DFT results

Calculations on Ag1 Bi1 I4 (P4122, no. 91) with r²SCAN+rVV10 yield a unit-cell volume (Z = 4) of 909.4 Å³ and a volume per atom of 37.89 Å³.

Calculations on C1 Sc1 Te1 Y1 (P63mc, no. 186) with DFT (LDA) yield a volume of the conventional unit cell of 151.9 Å³, a number of formula units Z of 2 and a volume per atom of 18.99 Å³.

With MACE-MPA-0 (machine-learned potential), we obtain for Cl4 Ga1 Li1 (I-4, no. 82) a conventional cell volume of 364.4 Å³ and a number of formula units Z of 2.

With DFT-PBE, we obtain for Al2 In1 Ni1 (P2/m, no. 10) a unit cell volume of 135.6 Å³ and a number of formula units Z of 2.

With DFT-PBEsol, we obtain for O8 Ru3 Ti1 (Immm, no. 71) a unit cell volume of 248.8 Å³ and a number of atoms in the cell of 24.

With DFT (r2SCAN), we obtain for In1 Sb4 Sc1 Sr3 (Cm, no. 8) a unit-cell volume of 628.2 Å³ and a number of atoms in the cell of 18.

With DFT (r2SCAN), we obtain for Cd2 Cl2 F5 K3 (I4/mmm, no. 139) a unit-cell volume (24 atoms) of 473.5 Å³.

Calculations on S3 Sb2 (C2/m, no. 12) with PET-OMAD-S+D3(BJ) (machine-learned potential) yield a cell volume (Z = 4) of 436.1 Å³ and a volume per atom of 21.81 Å³.

Calculations on HfZrSn2O6 (R-3m) with r²SCAN+rVV10 yield a volume of the unit cell (hexagonal axes) of 414.9 Å³ and a number of formula units Z of 3.

Calculations on Hf1 Li2 (P6/mmm, no. 191) with DFT (LDA) yield a cell volume V of 51.99 Å³ and a number of atoms in the cell of 3.

With DFT-PBE, we obtain for NiAgSe2S2 (P2/m) a volume of the unit cell (6 atoms) of 116.3 Å³ and a volume per atom of 19.38 Å³.

Calculations on LiNiO6Br (P312) with DFT-PBE yield a unit-cell volume (9 atoms) of 96.60 Å³ and a volume per atom of 10.73 Å³.

With DFT (r2SCAN), we obtain for ordered Ga0.8Al0.2P0.6As0.4 (F222, no. 22) a unit cell volume (40 atoms) of 849.1 Å³ and a volume per atom of 21.23 Å³.

Calculations on C1 N2 Nb2 V1 (Amm2, no. 38) with AM05 yield a unit cell volume (Z = 2) of 122.3 Å³ and a volume per atom of 10.19 Å³.

With DFT-PBEsol, we obtain for Al2 Nb1 O8 Ta1 (P2, no. 3) a volume of the unit cell of 120.5 Å³ and a number of formula units Z of 1.

Calculations on Ga3 N6 Sc2 Y1 (Cm, no. 8) with PET-OMat-S (machine-learned potential) yield a unit cell volume of 278.6 Å³ and a number of formula units Z of 2.

Calculations on Cd2MgS2Se (Imm2) with DFT-PBEsol yield a unit cell volume of 301.6 Å³ and a number of atoms in the cell of 12.

With DFT-PBEsol, we obtain for In1 N2 Y1 (P4/mmm, no. 123) a unit cell volume (4 atoms) of 54.25 Å³ and a volume per atom of 13.56 Å³.

Calculations on CaF2-type PtAl2 with EAM (force field) yield a unit cell volume (12 atoms) of 202.8 Å³.

With DFT (r2SCAN), we obtain for CrRuO4 (Cmmm) a unit cell volume (Z = 2) of 120.6 Å³.

With DFT-PBEsol, we obtain for ordered LaZnAl0.5In0.5 (Cm, no. 8) a cell volume V of 279.7 Å³ and a number of atoms in the cell of 12.

With DFT-PBEsol, we obtain for Cr1 Hf1 N3 Ti1 (P3m1, no. 156) (remark: not the ground state) a unit-cell volume (Z = 1) of 58.09 Å³ and a volume per atom of 9.682 Å³.

Calculations on Si2 Te1 (Cmcm, no. 63) with r²SCANh yield a conventional cell volume (Z = 4) of 319.6 Å³ and a volume per atom of 26.63 Å³.

With DFT-PBE, we obtain for Cd2 Cu2 N1 (P4/mmm, no. 123) a unit-cell volume of 80.93 Å³, a number of formula units Z of 1 and a volume per atom of 16.19 Å³.

With r²SCAN-L, we obtain for Cd1 Cu7 (Fm-3m, no. 225) a conventional cell volume (Z = 4) of 410.7 Å³.

Calculations on La7Ga16ZrO36 (P1) with HSEsol yield a unit cell volume (60 atoms) of 754.2 Å³.

Calculations on Pt1 Zn1 (Pm-3m, no. 221) with DFT-PBE yield a unit cell volume (Z = 1) of 29.18 Å³.

With r²SCAN+D3(BJ), we obtain for Pt1 S6 Sn2 (C2/m, no. 12) a cell volume V of 389.6 Å³ and a number of formula units Z of 2.

Calculations on C2 Cd1 Co1 S6 (R-3, no. 148) with DFT-PBE yield a unit cell volume (hexagonal axes, 30 atoms) of 520.7 Å³.

With r²SCAN+U, we obtain for Cu2O(SeO3) (P21/c) a unit cell volume (28 atoms) of 353.4 Å³ and a volume per atom of 12.62 Å³.

With DFT (r2SCAN), we obtain for Ag1 F6 Na2 (P21/c, no. 14) a unit cell volume (Z = 2) of 253.4 Å³.

Calculations on MnPd4 (I4/m) with DFT (r2SCAN) yield a cell volume V of 149.0 Å³, a number of formula units Z of 2 and a volume per atom of 14.90 Å³.